compound  space group  system  functional  remark  result
Mg2Ti3O8  P63mc  Mo on Ti's site  r2SCAN, against HSE06's band edges  -  donor transition level below the conduction band minimum 1.32 eV; deepest defect level measured from the nearest band edge 1.64 eV
AlHg2AgS4  I-42m, tetragonal  vanadium-on-Al substitution  r2SCAN, against HSE06's band edges  -  donor transition level below the conduction band minimum 0.56 eV; deepest defect level measured from the nearest band edge 0.78 eV
Sn3S4  C2/m, monoclinic  K interstitial defect  a hydrogen-like model (on r2SCAN+rVV10's band mass)  a hydrogen-like estimate  donor transition level below the conduction band minimum 0.00 eV; deepest defect level measured from the nearest band edge 0.00 eV
β-MoMgO4  -  native O interstitial  r2SCAN, against HSE06's band edges  -  donor transition level below the conduction band minimum 3.69 eV; EA − EV 3.10 eV; deepest defect level measured from the nearest band edge 2.10 eV
ordered Ga0.75Al0.25N  Pm, monoclinic  Mn-on-Al substitution  r2SCAN, against HSE06's band edges  -  donor transition level below the conduction band minimum 2.24 eV; EA − EV 2.17 eV; deepest defect level measured from the nearest band edge 1.55 eV
ordered Mg0.5Hg0.5Te  R3m, rhombohedral  Zn interstitial defect  a hydrogen-like model (on r2SCAN+rVV10's band mass)  a hydrogen-like estimate  donor transition level below the conduction band minimum 0.01 eV; deepest defect level measured from the nearest band edge 0.03 eV
ScBiCa2O6  P21/c, monoclinic  Ag interstitial defect  r2SCAN, against HSE06's band edges  -  donor transition level below the conduction band minimum 0.86 eV; deepest defect level measured from the nearest band edge 1.68 eV; EA − EV 2.87 eV
Cd3Cs2TeS3  Pna21, orthorhombic  Li-on-Cd substitution  r2SCAN+rVV10, against HSE06's band edges  -  donor transition level below the conduction band minimum 1.87 eV; EA − EV 0.96 eV; deepest defect level measured from the nearest band edge 0.96 eV